Computed values

crystal  symmetry  case  lab value  method  remark  calculated energy gap [eV]
CsInMo2O8  P-3m1  +2.4% uniaxial strain along [11-20], other dimensions held  -  HSE06  -  5.8
B1 aluminum nitride  -  under uniaxial strain of -3% in the [110] direction, other dimensions fixed  unstrained AlN (phase not stated): band gap 6.3 eV (5 K)  HSE12  -  6.3
Sc2AlF9  P-3m1, No. 164  -  -  HSE06  -  9.0
La2OSeCl2  Pmc2_1, No. 26  -  -  r2SCAN  -  2.4
diindium tritelluride  P3m1, No. 156  -  In2Te3 (F-43m): band gap 1.04 eV (298 K, indirect)  HSE03  -  0.0
LaPtAuSi2  P4/nmm  -  -  HSE06  -  0.0
Ge2N2O  I4/mmm, No. 139  -  -  HSE06  doubtful  0.5
Ag8OF6  R-3  -  -  HSE06  -  0.7
Ni2Se  Cmcm, No. 63  -  -  r2SCAN+rVV10  -  0.0
Hf2ZrTiS4Se4  P1, No. 1  -  -  rVV10  -  0.2
NbRuCo4  F-43m, No. 216  +0.75% (111) biaxial strain  -  PBEsol  -  0.0
epsilon-Au3In  -  +1.5% (001) biaxial strain  -  MS0  -  0.0
C4H3Cl2NS  P2_1/c, No. 14  -  -  RS-DDH  -  5.8
Si3Sn  Pm-3m, No. 221  -  -  PBEsol  -  0.0
Co3RhSe8  C2/m, No. 12  -  -  HSE06  -  0.0
MgSnP2  I-42d  -  -  r2SCAN  -  1.8
TeSe2O6  P2_1/c, No. 14  -  -  HSE06  -  2.9
Ti2TaCo  Ama2, No. 40  constrained to the Ti2TaIr lattice  -  MGGAC  -  0.0
FeAlBr6  Cm  -  -  HSE06  -  2.8
Cs2SnP2  Ibam, No. 72  -  -  DD-r2SCANH with spin-orbit coupling  -  2.6
Sn3S2Se4  P3m1, No. 156  under uniaxial strain of +1% in the [0001] direction, other dimensions fixed  -  HSE06+D3(BJ)  -  1.3
TiTaO4  I4_1md, No. 109  -  -  HSE06  -  2.1
V2MoO8  P1, No. 1  ordered variant in P1  -  HSE06  doubtful: a label or description may not fit the structure that was computed  2.4
SrMgAgSn2  I-4m2, No. 119  +3% strain applied along the [001] axis  -  PBEsol+D3(BJ)  -  0.0